When SmCoIn<sub>5</sub> (P4/mmm) is calculated with r²SCAN, the formation energy is -0.3 eV per atom.
We ran r²SCAN on Cu<sub>3</sub>Ta<sub>7</sub>O<sub>19</sub> (P6<sub>3</sub>/m) and found that its formation energy is -2.7 eV per atom.
We ran r²SCAN on BaAg<sub>4</sub>In (F-43m) and found that its formation energy is -0.2 eV per atom.
We ran OFR2 on MnFe<sub>2</sub>Sn (P4/mmm) (remark: doubtful: it includes the strain energy of another functional's geometry) and found that its formation energy is 0.1 eV per atom.
When K2InVI6 (R3) is calculated with r2SCAN+U+rVV10, the formation energy is -1.0 eV per atom.
When a randomly substituted solid solution of Gd<sub>2</sub>Si<sub>0.625</sub>Ge<sub>0.375</sub>O<sub>5</sub> (P2<sub>1</sub>/c) is calculated with r²SCAN, the formation energy is -3.4 eV per atom.
We ran r²SCAN on elpasolite K<sub>2</sub>NaLuF<sub>6</sub> and found that its formation energy is -3.6 eV per atom.
We ran r2SCAN+rVV10, corrected for spin-orbit coupling on LiCa<sub>3</sub>OsO<sub>6</sub> (R-3c) and found that its formation energy is -2.6 eV per atom.
When Zn<sub>6</sub>HfO<sub>8</sub> (Fm-3m) is calculated with SevenNet-l3i5 (machine-learned potential), the formation energy is -1.6 eV per atom.
When RuCu<sub>4</sub>Zn<sub>5</sub> (Pmmm) is calculated with r²SCAN, the formation energy is -0.1 eV per atom.
When In<sub>3</sub>AlGaP<sub>5</sub> (Pm) is calculated with SevenNet-l3i5 (machine-learned potential), the formation energy is -0.3 eV per atom.
We ran BEEF-vdW on MgScIrCu (F-43m) and found that its formation energy is -0.5 eV per atom.